Cs$_2$AgPu$_3$O$_{12}$ (space group R$\bar{3}$m) by r2SCAN shifted to the HSE06 gap -> n$_o$(589 nm) 2.73, n (E ∥ c, λ = 589 nm) 2.50
Rb2PbUTe4 (space group P2/m) by r2SCAN+rVV10 shifted to the HSE06 gap -> n(589 nm, E ⊥ ab) 2.66, index of refraction for a-polarized light (589 nm) 3.21, index of refraction along b at a wavelength of 589 nm 3.43
C$_7$H$_6$N$_2$O$_2$S (space group Pna2$_1$) by r2SCAN+rVV10 shifted to the HSE06 gap -> index of refraction for a-polarized light (589 nm) 1.94, index of refraction along b at a wavelength of 589 nm 1.93, n (E ∥ c, λ = 589 nm) 2.05
C$_{11}$H$_8$F$_7$N$_2$O$_3$PS (space group Pc) by r2SCAN+rVV10 shifted to the HSE06 gap -> refractive index at 589 nm in a direction 25° from the a axis 1.55, index of refraction along b at a wavelength of 589 nm 1.77, refractive index (589 nm, 49° from c) 1.80